With r2SCAN meta-GGA, we obtain for LiInGe2 (space group P63/mmc) a cell volume (Z = 4) of 355.2 Å³ and a volume per atom of 22.20 Å³.

With DFT (PBE), we obtain for Pb2ZrTiO6 (space group Imm2) a volume of the unit cell of 278.0 Å³ and a number of atoms in the cell of 20.

Calculations on zincblende AgO with r2SCAN meta-GGA yield a cell volume V (8 atoms) of 125.8 Å³ and a volume per atom of 15.73 Å³.

With HSE06 hybrid DFT, we obtain for FePt2Zn (space group P4/mmm) a unit-cell volume (4 atoms) of 57.09 Å³.

Calculations on monoclinic CsBi2ClF6 (space group C2/m) with r2SCAN+rVV10 yield a volume of the conventional unit cell of 353.2 Å³, a number of formula units Z of 2 and a volume per atom of 17.66 Å³.

With DFT (PBEsol), we obtain for tetragonal Ni3Hg2Ga (space group P4/mmm) a unit cell volume of 83.60 Å³ and a number of atoms in the cell of 6.

With r2SCAN+rVV10, we obtain for Zn4SbTe2Br (space group I-4) a unit cell volume (16 atoms) of 449.6 Å³.

Calculations on tetragonal Na2Zn2BiAs (space group P-4m2) with DFT (PBEsol) yield a cell volume V of 139.3 Å³, a number of formula units Z of 1 and a volume per atom of 23.22 Å³.

Calculations on ZrNbN2 (space group C2/m) with r2SCAN meta-GGA yield a unit cell volume (Z = 2) of 91.03 Å³.

With DFT (PBEsol), we obtain for Sc3VIr4 (space group R-3m) a cell volume (hexagonal axes, Z = 3) of 374.7 Å³.

With HSE06 hybrid DFT, we obtain for trigonal Mg2CdO3 (space group P-3m1) a volume of the conventional unit cell (6 atoms) of 63.32 Å³.

With r2SCAN meta-GGA, we obtain for HfZrAu6 (space group Pmm2) a cell volume V of 144.9 Å³, a number of formula units Z of 1 and a volume per atom of 18.11 Å³.

With r2SCAN meta-GGA, we obtain for orthorhombic Zr2AlSi (space group Amm2) a unit-cell volume (Z = 2) of 150.2 Å³.

Calculations on CaLaNb2O6 (space group R32) with HSE12s+SOC yield a conventional cell volume (hexagonal axes) of 376.6 Å³, a number of atoms in the cell of 30 and a volume per atom of 12.55 Å³.

With DFT (PBE), we obtain for hexagonal Th7Rh3 (space group P63mc) a volume of the conventional unit cell (Z = 2) of 548.6 Å³.

With r2SCAN+rVV10, we obtain for trigonal La3BiS2 (space group P-3m1) a unit cell volume (6 atoms) of 171.7 Å³.

Calculations on trigonal Mg3Zn3Se5Te (space group P3m1) with PET-OMat-S (machine-learned potential) yield a volume of the unit cell (12 atoms) of 315.6 Å³.

With r2SCAN meta-GGA, we obtain for tetragonal Hg2Zn3S4Se (space group I-4m2) a unit-cell volume of 450.9 Å³, a number of formula units Z of 2 and a volume per atom of 22.55 Å³.

With r2SCAN meta-GGA, we obtain for monoclinic VO2(ClO2) (space group C2) a conventional cell volume (Z = 4) of 332.4 Å³.

Calculations on Sc6InB2Sb (space group P4/mmm) with PET-OMAD-S (machine-learned potential) yield a volume of the unit cell of 195.3 Å³, a number of formula units Z of 1 and a volume per atom of 19.53 Å³.

Calculations on cubic KSr3SiCl3 (space group Pm-3m) with HSEsol yield a unit-cell volume (8 atoms) of 237.1 Å³ and a volume per atom of 29.64 Å³.

Calculations on Sn2SSe3 (space group P-1) with r2SCAN+D3(BJ) yield a unit cell volume (12 atoms) of 310.6 Å³ and a volume per atom of 25.89 Å³.

Calculations on cubic RbCaYF6 (space group F-43m) with r2SCAN meta-GGA yield a cell volume V of 689.0 Å³ and a number of formula units Z of 4.

Calculations on B4 MgSe with WC yield a volume of the unit cell of 104.8 Å³ and a number of formula units Z of 2.